| Compound | Space group | Case | measured | Theory | Remark | Result |
|---|---|---|---|---|---|---|
| glassy Si37Te63 | - | - | - | r²SCAN+rVV10 | a learned potential made the glass | material density 4.315 g/cm3; elastic modulus (E) 19.171 GPa; mean coordination number ⟨r⟩ 2.757; mean nearest-neighbour bond distance 2.527 Å; ΔE_f 0.022 eV atom⁻¹ |
| zinc-blende ZnS | F-43m, no. 216 | antimony on the sulfur site, at the chemical potential limit most favorable to the defect | - | r²SCAN with HSE06 band edges | - | energy of defect formation with the Fermi level at the gap centre 1.70 eV |
| Ni3Sn | Pm-3m, no. 221 | in the unit cell of Ni3Fe | - | DFT-LDA | - | near-Fermi-level density of states (DOS, window half-width ≈ 0.2 eV) 0.505 states/eV per atom; mean carrier speed at the Fermi energy 2.055 10⁵ m/s; max. atomic spin moment m_s 0.000 Bohr magnetons |
| NaV2Br6 | C2/m, no. 12 | - | - | r²SCAN+U+rVV10 | - | first-neighbor distance r(V–Br) 2.58 Å; first-neighbor distance r(Na–Br) 2.92 Å |
| ordered Zn2Sn0.125Si0.875O5 | Cm, no. 8 | - | - | HSE | - | theoretical band gap with SOC 3.97 eV |
| vacancy-ordered double perovskite Cs2RuBr6 | - | - | - | PBEsol+SOC | - | max. atomic spin moment m_s 1.366 Bohr magnetons; magnitude of the largest atomic orbital magnetic moment 0.296 Bohr magnetons |
| Hf2ZnN | P63/mmc, no. 194 | (10-10) face | - | r²SCAN | - | workfunction 3.53 eV |
| C12H12CuN10O6 | P-1 | - | - | HSE | - | largest sphere-integrated Cu moment magnitude 0.73 Bohr magnetons |
| NbSnBi | Fddd, no. 70 | - | - | r²SCAN | - | electric field gradient V_zz at Bi -36.4 ×10²¹ V/m²; asymmetry parameter η of the Bi EFG tensor 0.37; absolute value of the nuclear quadrupole coupling constant of bismuth 372 MHz; highest nuclear quadrupole resonance frequency of bismuth 61.2 MHz |
| Fr2LuInI6 | Fm-3m, no. 225 | - | - | PET-MAD-S 1.6 (machine-learned potential) | - | volume 49.6 Å³ per atom |
| Ni3InAs | Pmmn, no. 59 | - | - | r²SCAN | - | occupation n_3d per Ni atom 8.9; centre of gravity of the occupied Ni 3d states with respect to the Fermi energy -2.00 eV; occupation n_5s per In atom 1.2; centre of gravity of the occupied In 5s states with respect to the Fermi energy -6.03 eV; occupation n_5p per In atom 2.2; centre of gravity of the occupied In 5p states with respect to the Fermi energy -3.63 eV |
| La2Sn2O7 | Fd-3m | at 600 K | - | r²SCAN | - | median mean free path (MFP) of heat-conducting phonons 45 nm; median group velocity v_g of the heat carriers 3.3 km/s; median phonon lifetime (heat-carrying modes) 12 ps |
| Rb4Mo5O15(SeO3)2·2H2O | C2, no. 5 | - | - | r²SCAN | - | formation energy from the elements -1.82 eV atom⁻¹ |
| CoPt4Ni | P4/mmm, no. 123 | +2.25% [100] uniaxial strain | - | GGA-PBEsol | - | frequency of the lowest Γ-point optical mode (negative values denote imaginary frequencies) 68.44 cm⁻¹ |
| SrCa2(TeO3)3 | P21 | - | - | r²SCAN+SOC | - | spin splitting ΔE_VB 0.00 meV; conduction-band spin splitting Δ_c 5 meV |
| Y3SbS6 | Cmc21, no. 36 | - | - | r²SCAN | - | E_above_hull 67 meV per atom; cohesive energy per atom 5.08 eV atom⁻¹; D_calc 4.01 g/cm3; energy of formation including the spin-orbit interaction -1.812 eV atom⁻¹ |
| CaSn2S3 | P-3m1, no. 164 | - | - | r²SCAN+rVV10 | - | magnetic moment 0.00 μB/atom |
| CdBeS2 | Pna21, no. 33 | - | - | r²SCAN | - | pressure derivative of the band gap 44.2 meV/GPa; theoretical V(dE_g/dV) -3.37 eV; theoretical slope of the minimum direct gap vs. ln(V/V_0) -3.37 eV; bulk modulus under hydrostatic loading 76.3 GPa |
| γ-MoNi3 | - | (001) face, thickness t = 8.8 Å | - | HSE | - | theoretical band gap 0.00 eV |
| Ti8ON7 | Fm-3m, no. 225 | - | - | r²SCAN+rVV10 | - | shear modulus 190 GPa; elastic modulus (E) 468 GPa |
| Cs2PuI4Cl2 | C2/m, no. 12 | - | - | r²SCAN+rVV10 shifted to the HSE06 gap | - | theoretical absorption threshold measured from the band-gap energy 0.28 eV; threshold energy for direct absorption of 10 per micrometer 2.27 eV; coefficient of direct absorption for 589 nm light 4.9 per μm; theoretical maximum power conversion efficiency of a 0.5 μm thick solar cell from direct absorption 22.5 % |
| bixbyite aluminum(III) oxide | - | - | Al2O3 (α, R-3c): formation enthalpy = -3.4735 eV/atom | r²SCAN | - | formation energy from the elements -3.27 eV atom⁻¹ |
| lanthanum pyrosilicate | C2/m, no. 12 | magnesium on the lanthanum site | - | r²SCAN with HSE06 band edges | further charges may be stable | emission FWHM at 300 K for electron capture in charge state 0 0.77 eV |
| ZnNiFe4O8 | R3m | - | Zn0.5Ni0.5Fe2O4 (alloy, spinel, Fd-3m): density = 5.35 g/cm³ (ceramic, 298 K, X-ray density, X-ray diffraction) | r²SCAN+U | - | shear modulus 74.5 GPa; elastic modulus (E) 198 GPa; transverse contraction ratio 0.33; D_calc 5.32 g/cm3; bulk modulus under hydrostatic loading 190 GPa; universal anisotropic index 0.30 |
| Fm-3m TiC(100) on Pnma YCuS2(100) | - | - | - | r²SCAN+rVV10 | this method failed a lab check: work of separation | work of separation 0.612 J/m2 |
| glassy Ge24Se54Te22 | - | - | - | r²SCAN+rVV10 | a learned potential made the glass; this method failed its lab check; its conductivities tend to be low | vibrational thermal conductivity at 600 K in the Allen–Feldman model 0.134 W m-1 K-1 |
| Sr3Pd3Zn | Cmcm, no. 63 | (010) face, top layer 2 Sr, then Pd | - | r²SCAN | - | mean in-plane tensile surface stress 1.2 N/m |
| GdLuV2O8 | I-4m2, no. 119 | - | - | r²SCAN | - | basal-plane hole effective mass 4.5 m₀; effective hole mass along the crystallographic c axis 8.0 m₀ |
| Sr3BiRhO6 | R-3c, no. 167 | - | - | r²SCAN | - | single-axis rms displacement u_rms (Sr, 298 K) 0.078 Å; single-axis rms displacement u_rms (Bi, 298 K) 0.073 Å; single-axis rms displacement u_rms (Rh, 298 K) 0.058 Å; single-axis rms displacement u_rms (O, 298 K) 0.087 Å |
| ordered Hg0.5Zn0.5Se | I-42d, no. 122 | hole-type charge carriers | - | r²SCAN+SOC | The undoped crystal's own electrons and holes change the coefficient by 10 μV/K or more up to 10¹⁸ per cm³ at 600 K and up to 10¹⁹ at 900 K, and the second set's often at heavier doping and lower temperature too. Those values, of which some even have their sign reversed, hang on the gap, and on giving electrons and holes the same relaxation time. r2SCAN usually makes a gap too narrow. HSE06 gives these bands a gap of 0.92 eV | largest ratio of power factor to scattering time at 300 K with a thermopower of at least 100 μV/K in magnitude 6.1 ×10¹⁰ W/(m K² s); largest ratio of power factor to scattering time at 600 K with a thermopower of at least 100 μV/K in magnitude 27 ×10¹⁰ W/(m K² s) |
| Na3(CO3)Cl | R-3c | - | - | r²SCAN shifted to the HSE06 gap | - | RI at 589 nm (polarization ⊥ c) 1.58; real part of the refractive index for E ∥ c at 589 nm 1.48 |
| orthorhombic Ba2ZnAs2(110)/trigonal La2O3(0001) stack | - | - | - | r²SCAN+rVV10 with HSE06 band edges | - | E_v(Ba2ZnAs2) - E_v(La2O3) 3.47 eV; E_c(Ba2ZnAs2) - E_c(La2O3) -0.683 eV |